cerussite (lead(II) carbonate) [Pnma], Cl-for-O substitution (ClO), growth environment most conducive to this defect, lattice site 4c (0.1, 0.25, 0.59) by r²SCAN with HSE06 band edges -> energy of formation for net charge 0 with the electron chemical potential at the VBM 3.00 eV, energy of formation for net charge -1 with the electron chemical potential at the VBM 5.08 eV
ZnAl2O4 spinel [Fd-3m], Mn on Zn's site, in the growth that favours it most by r²SCAN with HSE06 band edges -> energy of formation for net charge +3 with the electron chemical potential at the VBM -3.58 eV, energy of formation for net charge +2 with the electron chemical potential at the VBM -3.08 eV, energy of formation for net charge +1 with the electron chemical potential at the VBM -2.09 eV
1T-zirconium(IV) sulfide, Sc-for-Zr substitution (ScZr), under the most favorable growth conditions for the defect by r²SCAN+rVV10 with HSE06 band edges -> energy of formation for net charge +1 with the electron chemical potential at the VBM 1.69 eV, energy of formation for net charge 0 with the electron chemical potential at the VBM 1.31 eV, energy of formation for net charge -1 with the electron chemical potential at the VBM 1.33 eV
Ge₃Si₁₃ [P1], In-for-Ge substitution (InGe), at (0.5, 0.82, 0.06) on Wyckoff site 1a, growth optimized to form this defect by r²SCAN with HSE06 band edges -> energy of formation for net charge 0 with the electron chemical potential at the VBM 1.57 eV, energy of formation for net charge -1 with the electron chemical potential at the VBM 1.65 eV
CaAl2Si2-type BaCd₂As₂ [P3̄m1], Cd vacancy defect (VCd), under the most favorable growth conditions for the defect by r²SCAN+rVV10 with HSE06 band edges -> energy of formation for net charge +2 with the electron chemical potential at the VBM 2.26 eV, energy of formation for net charge 0 with the electron chemical potential at the VBM 1.94 eV, energy of formation for net charge -1 with the electron chemical potential at the VBM 1.95 eV, energy of formation for net charge -2 with the electron chemical potential at the VBM 2.00 eV
Sn₂TeSe₆ [C2/m], Se on the Sn site (SeSn), under the most favorable growth conditions for the defect by r²SCAN+rVV10 with HSE06 band edges (remark: further charges may be stable) -> energy of formation for net charge 0 with the electron chemical potential at the VBM 0.62 eV
Sr₂ZnPdO₅ [Cmc2₁], native O interstitial (Oᵢ), at the chemical potentials of the host's decomposition phases by r²SCAN with HSE06 band edges (remark: further charges may be stable) -> energy of formation for net charge 0 with the electron chemical potential at the VBM 1.18 eV
C₁₁H₁₆Cl₃N₅Pd [P1̄], Cl vacancy defect (VCl), 2i site, fractional coordinates 0.33, 0.46, 0.28, in equilibrium with the competing phases the host would decompose into by r²SCAN+rVV10 with HSE06 band edges -> energy of formation for net charge +1 with the electron chemical potential at the VBM -0.41 eV, energy of formation for net charge 0 with the electron chemical potential at the VBM 0.92 eV, energy of formation for net charge -1 with the electron chemical potential at the VBM 3.30 eV
YAgSe2 [P212121], N on Se's site, site 4a at 0.23 0.99 0.53, in the growth that favours it most by r²SCAN with HSE06 band edges -> energy of formation for net charge 0 with the electron chemical potential at the VBM 3.04 eV, energy of formation for net charge -1 with the electron chemical potential at the VBM 3.07 eV
CuAl₃P₂Se₂ [P4̄m2], Se vacancy defect (VSe), under the most favorable growth conditions for the defect by r²SCAN with HSE06 band edges -> energy of formation for net charge +2 with the electron chemical potential at the VBM 2.05 eV, energy of formation for net charge +1 with the electron chemical potential at the VBM 2.63 eV, energy of formation for net charge 0 with the electron chemical potential at the VBM 2.38 eV, energy of formation for net charge -1 with the electron chemical potential at the VBM 3.51 eV, energy of formation for net charge -2 with the electron chemical potential at the VBM 5.34 eV
strontium selenite [P2₁/m], native Sr interstitial (Srᵢ), under the most favorable growth conditions for the defect by r²SCAN with HSE06 band edges (remark: further charges may be stable) -> energy of formation for net charge +2 with the electron chemical potential at the VBM -1.35 eV, energy of formation for net charge +1 with the electron chemical potential at the VBM 2.27 eV, energy of formation for net charge 0 with the electron chemical potential at the VBM 4.81 eV
Sr₃SbBO₃ [P6₃/mmc], Sb on the O site (SbO), under the most favorable growth conditions for the defect by r²SCAN with HSE06 band edges -> energy of formation for net charge +3 with the electron chemical potential at the VBM 1.34 eV, energy of formation for net charge +2 with the electron chemical potential at the VBM 1.54 eV, energy of formation for net charge +1 with the electron chemical potential at the VBM 2.18 eV, energy of formation for net charge 0 with the electron chemical potential at the VBM 3.95 eV, energy of formation for net charge -1 with the electron chemical potential at the VBM 5.86 eV
AgCuCdSiS4 [I-4], Cd vacancy, in the growth that favours it most by r²SCAN with HSE06 band edges (remark: further charges may be stable) -> energy of formation for net charge +2 with the electron chemical potential at the VBM 2.53 eV, energy of formation for net charge +1 with the electron chemical potential at the VBM 2.48 eV, energy of formation for net charge 0 with the electron chemical potential at the VBM 2.40 eV, energy of formation for net charge -1 with the electron chemical potential at the VBM 2.50 eV, energy of formation for net charge -2 with the electron chemical potential at the VBM 3.01 eV
CuAu-ordered copper aluminum sulfide, native Al interstitial (Alᵢ), under the most favorable growth conditions for the defect by r²SCAN with HSE06 band edges -> energy of formation for net charge -3 with the electron chemical potential at the VBM 13.70 eV
YBiO3 [R3c], F on O's site, in the growth that favours it most by r²SCAN with HSE06 band edges (remark: further charges may be stable) -> energy of formation for net charge +1 with the electron chemical potential at the VBM -1.88 eV, energy of formation for net charge 0 with the electron chemical potential at the VBM 1.32 eV
Mg₃WN₄ [Pmn2₁], N vacancy defect (VN), at (0, 0.14, 0.6) on Wyckoff site 2a, growth optimized to form this defect by r²SCAN with HSE06 band edges (remark: further charges may be stable) -> energy of formation for net charge +3 with the electron chemical potential at the VBM -0.74 eV, energy of formation for net charge +2 with the electron chemical potential at the VBM -1.20 eV, energy of formation for net charge +1 with the electron chemical potential at the VBM -0.54 eV, energy of formation for net charge 0 with the electron chemical potential at the VBM 2.69 eV, energy of formation for net charge -1 with the electron chemical potential at the VBM 6.54 eV, energy of formation for net charge -2 with the electron chemical potential at the VBM 11.17 eV